First-principles data

bcc antimony
functional: PET-MAD-S 1.6 (machine-learned potential)
conventional cell volume (2 atoms): 53.66 Å³
volume per atom: 26.83 Å³

Zr2As3Se (P4/nmm, No. 129)
functional: DFT-r2SCAN
conventional cell volume (Z = 2): 234.7 Å³

Zn4ScLi (Pmmm, No. 47)
functional: r2SCAN+rVV10
conventional cell volume: 95.52 Å³
number of atoms in the cell: 6

In3Au3Sb2 (Pmm2, No. 25)
functional: PET-OMAD-S (machine-learned potential)
conventional cell volume: 197.3 Å³
number of atoms in the cell: 8

PtTa3 (Pm-3n, No. 223)
functional: DFT-r2SCAN
conventional cell volume: 137.7 Å³
number of atoms in the cell: 8

B20 NiSi (P213)
functional: DFT (LDA)
conventional cell volume (8 atoms): 87.28 Å³

Ru2Rh4InGa5 (I4/mmm)
functional: DFT-PBEsol
conventional cell volume (24 atoms): 332.6 Å³
volume per atom: 13.86 Å³

A15 AuZr3 (Pm-3n, No. 223)
functional: DFT-HSE06
conventional cell volume (8 atoms): 167.3 Å³

In3Ir (Pnma, No. 62)
functional: DFT-r2SCAN
conventional cell volume (16 atoms): 334.4 Å³

SiSF8 (Cmm2, No. 35)
functional: HSE06+D3
conventional cell volume: 329.6 Å³
number of atoms in the cell: 20
volume per atom: 16.48 Å³

NiTi3 (P4/mmm, No. 123)
functional: DFT-r2SCAN
conventional cell volume (4 atoms): 60.42 Å³

zinc-blende iron mononitride
functional: DFT-PBEsol
conventional cell volume: 72.72 Å³
number of atoms in the cell: 8

filled skutterudite Ru4CeSb12
functional: DFT-PBEsol
conventional cell volume (34 atoms): 791.5 Å³

FeMn3Co4 (Im-3m, No. 229)
functional: DFT-HSE06
conventional cell volume (16 atoms): 209.8 Å³
volume per atom: 13.11 Å³

Zr2Sc2O7 (Fd-3m, No. 227)
functional: r2SCAN+D3(BJ)
conventional cell volume: 1052 Å³
number of formula units Z: 8

Pb3Ca3Sr2 (P63/mcm, No. 193)
functional: DFT-r2SCAN
conventional cell volume (16 atoms): 578.7 Å³